First-principles data

V₂Pt₃ (space group Immm), pressurized to 6 GPa by r2SCAN meta-GGA → maximum distance from Pt to its first-shell neighbors 2.776 Å, volumetric strain -2.158 %
ordered BaGa₁.₅Al₂.₅ (space group Ibam) by r2SCAN meta-GGA → 5d-projected local density of states at the Fermi level per eV per barium atom 0.21, 4s-projected local density of states at the Fermi level per eV per gallium atom 0.031, 4p-projected local density of states at the Fermi level per eV per gallium atom 0.18, 3p-projected local density of states at the Fermi level per eV per aluminum atom 0.18
Ag₂PbRuCl₈ (space group P1̄) by r2SCAN+rVV10 → electron effective mass 4.00 m_e
MgNi₂Cu₃ (space group R3̄m) by HSE06 hybrid DFT (remark: doubtful: it includes the strain energy of another functional's geometry) → ΔHf 0.0 eV/atom
Ga₃Al₈ (space group C2/m) by r2SCAN meta-GGA (remark: metallic, and in good metals electrons carry most of the heat) → ratio of bulk to shear moduli (K/G) 3.05, longitudinal sound velocity vL 5.47 km s⁻¹, transverse elastic wave velocity vt 2.61 km s⁻¹, mean sound velocity vm 2.94 km s⁻¹, Debye temperature 346 K, minimum phonon thermal conductivity 0.93 W/mK
EuBi3O4Cl3 (space group I4mm) by r2SCAN+rVV10 → ΔHf -1.9 eV/atom
HfCo₂Si₂ (space group I4/mmm) by r2SCAN meta-GGA → colour parameter L* 73, colour parameter a* 1, b* 4, CIELAB chroma 4
Zr₅Sn₃Si (213̄0) (space group P6₃/mcm) by r2SCAN meta-GGA → surface energy per unit area 1.6 J/m^2